Within DFT-r2SCAN, AlB<sub>6</sub>O<sub>18</sub>Sr<sub>6</sub>Y (space group R-3, #148) is found to have a d<sub>NN</sub>(B–O) of 1.37 angstrom, a d<sub>NN</sub>(Al–O) of 1.92 angstrom, a d<sub>NN</sub>(Y–O) of 2.26 angstrom and a d<sub>NN</sub>(Sr–O) of 2.52 angstrom.

Within r2SCAN+rVV10 shifted to the HSE06 gap, K3AcPu2S6 (space group C2/m) is found to have a refractive index at 589 nm nearly normal to the ab plane of 2.04, an index of refraction at 589 nm along a principal axis tilted 5° from a of 2.25 and a refractive index for 589 nm light polarised parallel to the b-axis of 2.28.

Within r2SCAN+U, CaMn<sub>2</sub>O<sub>6</sub>Y (space group Pmn2<sub>1</sub>, #31) is found to have a computed band gap of the insulating spin channel of 3.69 eV.

Ba<sub>2</sub>CoO<sub>5</sub>Y (space group P2<sub>1</sub>, #4) was studied in r2SCAN+U, where its splitting between the top valence band and the next same-spin band equals 0.00 eV.